With DFT-LDA, we obtain for hexagonal Sc2Ge (scandium germanide) (space group P63/mmc) a unit cell volume (Z = 2) of 110.4 Å³ and a volume per atom of 18.39 Å³.
Calculations on Ba3Al2O6 (space group I4/mmm) with MACE-MPA-0 (machine-learned potential) yield a cell volume of 335.9 Å³, a number of atoms in the cell of 22 and a volume per atom of 15.27 Å³.
With r²SCAN+U, we obtain for triclinic InTiIrO5 (indium titanium iridium oxide) (space group P-1) a conventional cell volume (16 atoms) of 189.8 Å³ and a volume per atom of 11.86 Å³.
With r²SCAN, we obtain for trigonal Sr4ZnSi7 (strontium zinc silicide) (space group P3m1) a unit cell volume of 280.1 Å³, a number of atoms in the cell of 12 and a volume per atom of 23.34 Å³.
Calculations on trigonal intermetallic Pt2NiAuAl6 (space group P3m1) with r²SCAN yield a unit-cell volume of 156.5 Å³ and a number of formula units Z of 1.
With GGA-PBEsol, we obtain for V3Re (space group Fm-3m) a unit cell volume of 211.4 Å³, a number of formula units Z of 4 and a volume per atom of 13.21 Å³.
With PET-OMAD-S (machine-learned potential), we obtain for Al5BNP3As2 (space group Pm) a volume of the conventional unit cell of 210.4 Å³ and a number of formula units Z of 1.
With r²SCAN+rVV10, we obtain for tetragonal Nb2Te (niobium telluride) (space group P4/nmm) a unit cell volume (6 atoms) of 129.5 Å³.
Calculations on Sc2Mo2BC2 (space group P1) with HSE yield a unit cell volume (14 atoms) of 186.0 Å³.
With r²SCAN, we obtain for Hf3Nb2Se10 (space group I4/mmm) a unit cell volume (Z = 2) of 674.5 Å³.
With r²SCAN, we obtain for hexagonal intermetallic LuCo (space group P63/mmc) a volume of the unit cell (4 atoms) of 77.52 Å³ and a volume per atom of 19.38 Å³.
With PET-OMat-S (machine-learned potential), we obtain for VMoB2 (space group Cm) a unit-cell volume (Z = 8) of 312.6 Å³ and a volume per atom of 9.768 Å³.
With r²SCAN+SOC, we obtain for trigonal AlGa3N3P (space group P3m1) a cell volume of 104.4 Å³ and a number of formula units Z of 1.
With r²SCAN, we obtain for hexagonal intermetallic Co3Zn (space group P-6m2) a volume of the conventional unit cell of 45.36 Å³, a number of formula units Z of 1 and a volume per atom of 11.34 Å³.
Calculations on Sc4Co3 (space group R-3m) with SOGGA11 yield a conventional cell volume (hexagonal axes) of 382.0 Å³ and a number of formula units Z of 3.
With r²SCAN, we obtain for monoclinic intermetallic Ca2In3Sn (space group Cm) a conventional cell volume of 332.2 Å³ and a number of atoms in the cell of 12.
Calculations on tetragonal SrZr3O6 (strontium zirconium oxide) (space group P4/mmm) with MACE-MPA-0 (machine-learned potential) yield a volume of the unit cell of 144.6 Å³ and a number of atoms in the cell of 10.
Calculations on Rb4InSbBr12 (space group P4/mmm) with r²SCAN+rVV10 yield a cell volume V of 593.3 Å³, a number of formula units Z of 1 and a volume per atom of 32.96 Å³.
Calculations on trigonal MnBa3Ge5O14 (space group P321) with PBE+U yield a unit cell volume of 350.5 Å³ and a number of formula units Z of 1.
With vdW-DF3-opt2, we obtain for Cl2OF4 (space group C2) a unit cell volume (14 atoms) of 205.4 Å³.
Calculations on monoclinic OsRuSe4 (osmium ruthenium selenide) (space group P21/c) with PET-OMAD-S (machine-learned potential) yield a cell volume of 207.9 Å³ and a number of formula units Z of 2.
Calculations on orthorhombic YNiGe2 (yttrium nickel germanide) (space group Amm2) with vdW-DF3-opt1 yield a unit cell volume (8 atoms) of 157.6 Å³ and a volume per atom of 19.70 Å³.
Calculations on orthorhombic In3GaAs2Bi2 (space group Pmm2) with GGA-PBEsol yield a unit cell volume of 250.2 Å³ and a number of formula units Z of 1.
Calculations on tetragonal LiMo2O4 (lithium molybdenum oxide) (space group P4122) with r²SCAN+U yield a unit cell volume of 333.8 Å³ and a number of atoms in the cell of 28.